DFT results

1. NaZnF3 (space group R3c): PET-MAD-S 1.6 (machine-learned potential) elastic tensor component C44 33.87 GPa, Hill-averaged Poisson ratio 0.329, polycrystalline longitudinal elastic wave velocity v_l 5.455 km s⁻¹, polycrystalline transverse sound velocity 2.756 km s⁻¹, Debye temperature from elastic constants 402.7 K
2. PbTi3O7 (space group P21/m), Vac_Pb, in the growth limit that most favours this defect: r2SCAN with HSE06 band edges formation energy with the Fermi level at midgap 0.85 eV